PBEsol predicts that cubic CZr has an αV/3 (300 K) of 5.392 ppm/K, a macroscopic Grüneisen parameter at 300 K of 1.561, a heat capacity Cp at 300 K of 37.94 J/(mol K) and a S at 298.15 K of 33.04 J/(mol K). In experiments on it, the linear thermal expansion coefficient is 7 10⁻⁶/K (mean value), the heat capacity is 37.9 J/(mol K) (298 K) and the standard entropy is 33.3 J/(mol K) (cubic, 298 K).
PBEsol predicts that ilmenite NaSbO3 in R-3 has a frequency of the lowest Γ-point optical mode (negative values denote imaginary frequencies) of 151.0 1/cm, an αV/3 (300 K) of 13.54 ppm/K, a macroscopic Grüneisen parameter at 300 K of 1.143, a heat capacity Cp at 300 K of 97.00 J/(mol K) and a S at 298.15 K of 98.00 J/(mol K).
a learned potential, quasi-harmonic to first order, at constant pressure, on a structure that the potential relaxed and DFT didn't predicts that C2ReSc in P63/mmc, hexagonal has a heat capacity at constant pressure at 300 K by a learned potential of 68.0 J/(mol K).
PBEsol gives zinc-blende CdS a macroscopic Grüneisen parameter at 300 K of 0.464, a heat capacity Cp at 300 K of 46.36 J/(mol K) and a S at 298.15 K of 72.58 J/(mol K). Experimentally, CdS (P63mc) has a Grüneisen parameter of 0.61 (298 K) and a heat capacity of 47.38 J/(mol K). Experimentally, CdS (wurtzite, P63mc) has a standard entropy of 71 J/(mol K) (298 K).